Task: estimate the r2SCAN+rVV10 result for Rb2SeBr6 in Fm-3m.
Answer: density 4.23 g/cm³, energy above competing phases -87 meV/atom and cohesive energy 2.53 eV/atom

Task: estimate the r2SCAN+U result for MnO6Sr2Te in I4/m.
Answer: density 5.79 g/cm³ and energy above competing phases -44 meV/atom

Task: estimate the DFT-r2SCAN result for AuCa2LiN2 in P4_2/mnm.
Answer: density 5.35 g/cm³, energy above competing phases -12 meV/atom and cohesive energy 3.88 eV/atom

Q: What does DFT-r2SCAN give for KCuAu2S2 in C2/m?
A: The density is 6.07 g/cm³, the energy above competing phases is 3 meV/atom and the cohesive energy is 3.46 eV/atom.

Q: What does DFT-r2SCAN give for GeHfTe in P4/nmm?
A: The density is 8.83 g/cm³, the energy above competing phases is -24 meV/atom, the cohesive energy is 4.93 eV/atom and the states at Fermi level is 0.20 per eV per atom.
In experiments on it, the density is 9.88 g/cm³ (tetragonal, X-ray density).

Task: estimate the DFT-PBEsol result for AuO2Y in P6_3/mmc.
Answer: density 8.148 g/cm³, mean distance to the nearest neighbour 2.075 Å, lattice constant a 3.533 Å, lattice constant c 11.98 Å and mean distance from the Y site to its 6 nearest neighbours 2.265 Å

Q: What does DFT-PBE give for GaIrTa in P6_3/mmc?
A: The density is 15.69 g/cm³, the energy above competing phases is 19 meV/atom, the cohesive energy is 6.49 eV/atom and the states at Fermi level is 0.49 per eV per atom.

Q: What does DFT-r2SCAN give for Ge2O7SrZr in C2?
A: The density is 4.72 g/cm³, the energy above competing phases is 12 meV/atom and the cohesive energy is 5.86 eV/atom.